the study of a defect (r²SCAN+rVV10, along one configuration coordinate) run on TeSe3O [P1], N atom occupying an O lattice site (N_O) finished: defect's Huang-Rhys factor = 33.5, room-temperature width of the acceptor's emission band = 0.39 eV